Simulation summary

| Compound | Space group | Theory | Result |
|---|---|---|---|
| Fr2KTlBr6 | Fm-3m | r2SCAN+rVV10 shifted to the HSE06 gap | static refractive index n(0) 1.83; ion-clamped dielectric constant 3.36; index of refraction at 589 nm 1.91; absorption threshold for vertical transitions at α = 1 μm⁻¹ 2.90 eV; computed absorption onset relative to the band gap 0.31 eV; absorption threshold for vertical transitions at α = 10 μm⁻¹ 3.44 eV |
| KTl(SH)2 | I4/m | r2SCAN shifted to the HSE06 gap | static refractive index n(0) 2.18; ion-clamped dielectric constant 4.76; index of refraction at 589 nm 2.32; optical anisotropy Δn in the long-wavelength limit 0.044; birefringence (λ = 589 nm) 0.041; absorption threshold for vertical transitions at α = 1 μm⁻¹ 2.97 eV |
| Mg2(AsO4)F | Cc | r2SCAN shifted to the HSE06 gap | static refractive index n(0) 1.62; ion-clamped dielectric constant 2.63; index of refraction at 589 nm 1.64; optical anisotropy Δn in the long-wavelength limit 0.018; birefringence (λ = 589 nm) 0.018; V-number 64 |
| barium gallium antimonide BaGaSb | P3m1 | r2SCAN+rVV10 shifted to the HSE06 gap | static refractive index n(0) 4.44; ion-clamped dielectric constant 19.7; index of refraction at 589 nm 4.09; optical anisotropy Δn in the long-wavelength limit 0.931; birefringence (λ = 589 nm) 0.627; absorption threshold for vertical transitions at α = 1 μm⁻¹ 0.86 eV |
| rubidium sodium uranium bromide RbNaUBr6 | P-31c | r2SCAN+U shifted to the HSE06 gap | static refractive index n(0) 1.68; ion-clamped dielectric constant 2.84; index of refraction at 589 nm 1.72; optical anisotropy Δn in the long-wavelength limit 0.006; birefringence (λ = 589 nm) 0.008; V-number 26 |
| Ba8P3NBr4 | R-3m | r2SCAN+rVV10 shifted to the HSE06 gap | static refractive index n(0) 2.29; ion-clamped dielectric constant 5.26; index of refraction at 589 nm 2.65; optical anisotropy Δn in the long-wavelength limit 0.038; birefringence (λ = 589 nm) 0.120; absorption threshold for vertical transitions at α = 1 μm⁻¹ 1.83 eV |
| barium lead selenide BaPb2Se3 | Immm | r2SCAN+rVV10 shifted to the HSE06 gap | static refractive index n(0) 3.17; ion-clamped dielectric constant 10.0; index of refraction at 589 nm 4.20; optical anisotropy Δn in the long-wavelength limit 0.232; birefringence (λ = 589 nm) 1.326; absorption threshold for vertical transitions at α = 1 μm⁻¹ 2.08 eV |
| cesium chromium uranium oxide CsCrUO6 | P2_1/c | r2SCAN+U shifted to the HSE06 gap | static refractive index n(0) 1.93; ion-clamped dielectric constant 3.73; index of refraction at 589 nm 1.99; optical anisotropy Δn in the long-wavelength limit 0.102; birefringence (λ = 589 nm) 0.089; V-number 21 |